formula  symmetry  system  functional  remark  result
cubic CuInPdRh  F-43m  -  DFT (r2SCAN)  -  R(450 nm) 51 %; R(550 nm) 55 %; R(633 nm) 57 %; R(650 nm) 57 %
trigonal CaO6SeSi  P312  -  hybrid DFT (HSE06)  -  min. optical phonon freq. at Γ (imag. as negative) 190.4 cm-1
tetragonal Ga4Pt3SnSr2  P-4m2  -  DFT (r2SCAN)  -  plasma energy 4.71 eV; root-mean-square Fermi velocity 6.18 ×10⁵ m/s; product of resistivity and mean free path 14.1 ×10⁻¹⁶ Ω m²; ωp,min 2.65 eV; maximum plasma energy ħω_p 5.45 eV; resistivity–mean free path product along the best axis 10.5 ×10⁻¹⁶ Ω m²
orthorhombic GaMgNO  Pca21  -  DFT (r2SCAN)  -  shear modulus 74 GPa; Young's modulus (Y) 191 GPa
tetragonal As2MgO4  P42/mbc  evaluated at temperature T = 600 K  DFT (r2SCAN)  -  intragrain lattice thermal conductivity along a for a grain size of 100 nm 2.0 W/(m·K); grain-interior phonon thermal conductivity parallel to b at 100 nm grain size 2.0 W/(m·K); c-axis κph within one 100 nm crystallite 4.2 W/(m·K)
orthorhombic DyLaO5S2Ti2  Cmmm  -  DFT (r2SCAN)  without LO-TO splitting  maximum zone-center phonon frequency (no LO-TO splitting) 882 cm-1
orthorhombic O10Sn2Ti3  Cmm2  -  r²SCAN+rVV10  -  electron effective mass for density of states calculations 1.18 m₀; density of states effective mass of holes mdh 1.80 m₀; closest approach in energy of the next band to the lowest conduction band in the vicinity of the CBM 0.20 eV; m*e along the lightest axis 0.88 m₀; m*e along the heaviest axis 2.48 m₀; magnitude of the exchange splitting of the conduction band edge 0.00 eV
tetragonal AuPd2Sc  P4/mmm  -  DFT (r2SCAN)  -  min. optical phonon freq. at Γ (imag. as negative) 117.8 cm-1; basal-plane ρe-ph at 300 K 17.44 μΩ cm; c-axis ρe-ph at 300 K 10.88 μΩ cm; EPC constant λ 0.115; electron mean free path (EMFP) at 300 K 42.73 nm
monoclinic Br8CuK3Na3  C2/m  -  r²SCAN+U+rVV10  -  avg. spin mag. moment per Cu (own + induced) 1 μ_B
monoclinic Ni2P4Pd2Ti3  Pm  -  DFT (r2SCAN)  -  formation enthalpy -0.97 eV atom⁻¹
tetragonal CaCu2Sr2  P4/mbm  neutral Ar_{i} defect, cell size N_atoms = 30  r²SCAN+SOC  -  DOS within ~0.4 eV of EF 0.663 states/eV per atom
orthorhombic Mg2NiPt  Cmmm  -  DFT (r2SCAN)  -  Vzz(Mg) -0.86 ×10²¹ V/m²; asymmetry parameter η of the Mg EFG tensor 0.58; Mg quadrupolar coupling magnitude 4.12 MHz; Mg NQR frequency ν_NQR (highest line) 1.17 MHz; Vzz(Ni) 0.97 ×10²¹ V/m²; asymmetry parameter η of the Ni EFG tensor 0.68